Computed values

Mo6AgNi (space group Pm-3) / rev-vdW-DF2 / E_f: 0.23 eV/atom